Computed values

compound & symmetry & functional & lowest zone-center optical phonon frequency (negative if imaginary) [1/cm] & orientation-averaged linear thermal expansion coefficient α$_{L}$(300 K) [×10⁻⁶ K⁻¹] & average Grüneisen parameter at room temperature & isobaric heat capacity at room temperature [J/(mol K)] & absolute entropy at 298.15 K [J/(mol K)] \\
\hline
PbHfO3 & P21/m & DFT (r2SCAN) & 58.03 & 8.736 & 0.997 & 101.25 & 120.40 \\
Mg$_{2}$NiIr & No. 225 & DFT (PBEsol) & 144.3 & 12.52 & 1.785 & 93.12 & 119.68 \\